Simulation summary

When monoclinic Nd1 P5 (P21/m) is calculated with r2SCAN, the average on-site force constant of Nd is 125 N/m and the average on-site force constant of P is 195 N/m. When tetragonal Bi1 Ni1 O4 (I41md) is calculated with r2SCAN+U+rVV10, the bulk modulus is 153 GPa. We ran r2SCAN on tetragonal Mg1 S2 Zn1 (I-42d) and found that its specific isochoric heat capacity cv at T = 298 K is 0.576 J/g·K. We ran r2SCAN with HSE06 band edges on the As(Ge) defect in monoclinic Ge3 O8 Sr2 (C2/m) (2a site (0, 0, 0), most favorable growth conditions for the defect) and found that its formation energy at the VBM for charge state +1 is -2.21 eV and its formation energy at the VBM for charge state -1 is 6.45 eV. We ran r2SCAN on tetragonal Cu4 Pd5 Ti1 (P4/mmm) and found that its R(450 nm) is 54 %, its R(550 nm) is 61 %, its R(633 nm) is 65 % and its R(650 nm) is 65 %. We ran r2SCAN+U on rhombohedral Cr1 O12 P3 Ti1 Zn1 (R3c) and found that its K/G is 2.39, its P-wave velocity VP is 8.20 km/s, its vt is 4.25 km/s, its mean sound velocity vm is 4.76 km/s, its θD is 620 K and its amorphous limit of the lattice thermal conductivity is 1.8 W/m·K. When CoNi2Cu (R-3m) is calculated with r2SCAN, the free-carrier plasma energy without interband screening is 7.14 eV, the minimum Drude plasma frequency over polarization directions is 6.46 eV, the energy of the lowest-lying plasmon is 11.45 eV, the localised surface plasmon Q factor (−ε1/ε2) for 633 nm light is 0.70, the solar-weighted absorptance of an optically thick sample is 28 % and the VLT (10 nm film) is 23 %. When Ca3NiAl3Si2 (P-62m) is calculated with PBEsol+DMFT, the maximum long-time d-shell magnetic moment in the paramagnetic phase is 0.027 μ_B, the largest instantaneous d-shell moment m_inst is 0.970 μ_B and the QP mass enhancement is 1.035. We ran r2SCAN on orthorhombic Al12 Co1 Cr1 (Amm2) and found that its average net Bader charge per Co atom is -4.47 e and its average net Bader charge per Al atom is 0.63 e. When monoclinic F6 Li1 Pb1 Ti1 (Cc) is calculated with r2SCAN+U, the magnetic moment per atom is 0.11 μB per atom. When tetragonal Ba2 Gd1 O4 (I4/mmm) is calculated with r2SCAN, the enthalpy of formation is -2.89 eV/atom. When monoclinic Bi1 S5 Sb2 (C2) is calculated with r2SCAN+rVV10, the V/N is 25.1 Å³ per atom.